Simulation summary

Within r²SCAN+rVV10, PbH6C2P2O6 (P63, hexagonal) is found to have an interlayer sliding barrier of 0.08 meV/Å² and an interlayer sliding barrier (at the harder gap if there are two) of 0.08 meV/Å².
Ge3Te4 (R-3m) was studied in r²SCAN+rVV10, where its interlayer sliding barrier equals 1.68 meV/Å² and its interlayer sliding barrier (at the harder gap if there are two) equals 1.68 meV/Å².
Nb3Te4S2 (C2/m) was studied in vdW-DF3-opt2, where its interlayer sliding barrier equals 5.36 meV/Å² and its interlayer sliding barrier (at the harder gap if there are two) equals 5.36 meV/Å².
Within optB86b-vdW, hafnium ditelluride (P-3c1, trigonal) is found to have an interlayer sliding barrier of 0.41 meV/Å² and an interlayer sliding barrier (at the harder gap if there are two) of 0.41 meV/Å².